Mg3In4 (Cmmm, no. 65) by DFT (r2SCAN) -> unscreened plasma energy of free electrons 7.93 eV, least unscreened plasma energy over polarisations 6.77 eV, lowest plasmon 11.58 eV, plasmonic quality −ε1/ε2 at 633 nm 1.4, sunlight absorbed by an opaque piece 15 %, daylight through a 10 nm film 15 %
amorphous Co-B (23 at.% B, balance Co) by DFT (r2SCAN) (remark: a learned potential made the glass) -> density 8.30 g/cm³
RbCN3O6 (P21/c) by DFT (r2SCAN) -> electrons per atom (filled shells, O 2p) 4.4, band centre from the valence band top (filled shells, O 2p) -3.19 eV
Cs4SrHg3F12 (Im-3m) by DFT (r2SCAN) -> electron effective mass 0.55 electron masses
Mg3IrPd2Sn3 (P-62m) by DFT (r2SCAN) -> interband ε2 (3 eV) 14, interband ε2 (5 eV) 8.5
MgIrSb (Pnma, no. 62) by DFT (r2SCAN) -> colour CIELAB (L*) 72, colour CIELAB (a*) -1, colour CIELAB (b*) -1, colour CIELAB (C*) 1
MnSO4 (C2/c, no. 15) by HSE06+BSE (remark: not the ground state) -> binding energy of the lowest direct exciton 1.288 eV, reflectance at 589 nm 6.120 %, refractive index at 589 nm 1.657
ScAg2Au (I-4m2, no. 119) by DFT (r2SCAN) -> mean Bader basin volume (Sc) 10.9 Å³, mean Bader basin volume (Ag) 18.9 Å³, mean Bader basin volume (Au) 23.3 Å³
ZnZrNb2O8 (P2, no. 3), missing Zr atom by r2SCAN with HSE06 band edges (remark: further charges may be stable) -> unpaired electrons (charge +2) 0.00, unpaired electrons (charge 0) 2, unpaired electrons (charge -4) 0.00
Cu2SiO4 (I-42m, no. 121) by r2SCAN+U -> magnetic moment 0.00 μB per atom
GaAsP (18.75% P)/Ge interface on a (110) Ge substrate by HSE06+SOC -> hole barrier from the first layer into the second -0.645 eV, calculated first layer's gap 1.440 eV, calculated second layer's gap 0.716 eV
Hg2Mn3O8 (C2/m, no. 12) by r2SCAN+U -> mean on site force constant (Hg) 123 N/m, mean on site force constant (Mn) 439 N/m, mean on site force constant (O) 213 N/m